Calculated properties

orthorhombic Sr2Ca (Cmcm); r2SCAN; distance between the nearest strontium and calcium atoms 4.09 angstrom
orthorhombic ordered Ba0.5Ca0.5Pd5 (Pmmm); r2SCAN; distance between nearest palladium atoms 2.66 angstrom; distance between the nearest calcium and palladium atoms 3.02 angstrom; distance between the nearest barium and palladium atoms 3.17 angstrom
Tl3Ce2MnS6 (C2/m); r2SCAN+rVV10; distance between the nearest manganese and sulfur atoms 2.65 angstrom; distance between the nearest cerium and sulfur atoms 2.77 angstrom; distance between the nearest thallium and sulfur atoms 3.18 angstrom
rhombohedral CaMg2Au2In2 (R-3m); r2SCAN; distance between the nearest magnesium and gold atoms 2.73 angstrom; distance between the nearest gold and indium atoms 2.74 angstrom; distance between the nearest calcium and indium atoms 3.30 angstrom
rhombohedral SrMn(SO4)2 (R-3); r2SCAN+U; distance between the nearest sulfur and oxygen atoms 1.48 angstrom; distance between the nearest manganese and oxygen atoms 2.19 angstrom; distance between the nearest strontium and oxygen atoms 2.82 angstrom
monoclinic HgCrPuO6 (P2_1/c); r2SCAN; distance between the nearest chromium and oxygen atoms 1.60 angstrom; distance between the nearest plutonium and oxygen atoms 1.84 angstrom; distance between the nearest mercury and oxygen atoms 2.01 angstrom
hexagonal Y3Ag3Zn2 (P-62m); r2SCAN; distance between the nearest silver and zinc atoms 2.81 angstrom; distance between the nearest yttrium and zinc atoms 2.97 angstrom
hexagonal Nb4Al3 (P6/mmm); r2SCAN; distance between nearest niobium atoms 2.38 angstrom; distance between nearest aluminum atoms 2.59 angstrom; distance between the nearest niobium and aluminum atoms 2.91 angstrom
orthorhombic Y3CoC4 (Immm); r2SCAN; distance between nearest carbon atoms 1.41 angstrom; distance between the nearest cobalt and carbon atoms 2.32 angstrom; distance between the nearest yttrium and carbon atoms 2.54 angstrom
tetragonal SrAu4ZnIn (I-4m2); r2SCAN; distance between the nearest zinc and indium atoms 2.76 angstrom; distance between nearest gold atoms 2.80 angstrom; distance between the nearest strontium and gold atoms 3.08 angstrom
monoclinic YWO4Cl (C2/m); r2SCAN; distance between the nearest tungsten and oxygen atoms 1.76 angstrom; distance between the nearest yttrium and oxygen atoms 2.28 angstrom; distance between the nearest yttrium and chlorine atoms 2.72 angstrom
monoclinic BaLaBS4 (P2_1/m); r2SCAN; distance between the nearest boron and sulfur atoms 1.93 angstrom; distance between the nearest lanthanum and sulfur atoms 2.85 angstrom; distance between the nearest barium and sulfur atoms 3.19 angstrom